Simulation summary

Within r2SCAN with HSE06 band edges, the AuSi–a-Al$_{2}$O$_{3}$ interface (remark: a learned potential made the glass; doubtful) is found to have a hole barrier height of 4.002 eV. the In$_{3}$Pt–a-HfSiO$_{4}$ interface was studied in r2SCAN with HSE06 band edges (remark: a learned potential made the glass; doubtful), where its hole barrier height equals 4.561 eV. Within r2SCAN with HSE06 band edges, the Zn$_{3}$Hf–a-SiO$_{2}$ interface (remark: a learned potential made the glass; doubtful) is found to have a hole barrier height of 5.35 eV. the 4H-SiC/a-Nb$_{0.6}$Y$_{0.4}$O$_{1.8}$N$_{0.2}$ interface was studied in r2SCAN with hybrid band edges (remark: a learned potential made the glass), where its valence band offset (VBO, barrier for holes from 4H-SiC into Nb$_{0.6}$Y$_{0.4}$O$_{1.8}$N$_{0.2}$) equals 2.124 eV. Within r2SCAN with hybrid band edges, the GaN/a-Ti$_{0.8}$Al$_{0.2}$O$_{1.38}$N$_{0.35}$ interface (remark: a learned potential made the glass) is found to have a valence band offset (VBO, barrier for holes from GaN into Ti$_{0.8}$Al$_{0.2}$O$_{1.38}$N$_{0.35}$) of 0.02 eV. the Zr$_{3}$Co–a-ZrO$_{2}$ interface was studied in r2SCAN with HSE06 band edges (remark: a learned potential made the glass; doubtful), where its hole barrier height equals 4.228 eV. the HfTi–a-HfSiO$_{4}$ interface was studied in r2SCAN with HSE06 band edges (remark: a learned potential made the glass; doubtful), where its hole barrier height equals 4.743 eV. Within r2SCAN with HSE06 band edges, the NiTa–a-Al$_{2}$O$_{3}$ interface (remark: a learned potential made the glass; doubtful) is found to have a hole barrier height of 4.39 eV. ZrN on amorphous HfO2 was studied in r2SCAN with HSE06 band edges (remark: a learned potential made the glass; doubtful), where its hole barrier height equals 4.42 eV. the GaN/a-In$_{0.6}$Sc$_{0.4}$O$_{1.5}$ interface was studied in r2SCAN with hybrid band edges (remark: a learned potential made the glass), where its valence band offset (VBO, barrier for holes from GaN into In$_{0.6}$Sc$_{0.4}$O$_{1.5}$) equals 1.083 eV. the CuHf–a-HfO$_{2}$ interface was studied in r2SCAN with HSE06 band edges (remark: a learned potential made the glass; doubtful), where its hole barrier height equals 4.34 eV. Within r2SCAN with HSE06 band edges, a film of W on Cd$_{2}$SeTe(001) (remark: this method failed a lab check: a barrier's change between two contacts on one III–V crystal; this method failed a lab check: a barrier's change between two nitrides or other such compounds on Si or Ge) is found to have a hole barrier height of 0.76 eV. the Zn$_{3}$Sn–a-SiO$_{2}$ interface was studied in r2SCAN with HSE06 band edges (remark: a learned potential made the glass; doubtful), where its hole barrier height equals 4.948 eV. Within r2SCAN with HSE06 band edges, the crystalline MoOs–a-HfO$_{2}$ interface (remark: a learned potential made the glass; doubtful) is found to have a hole barrier height of 3.715 eV.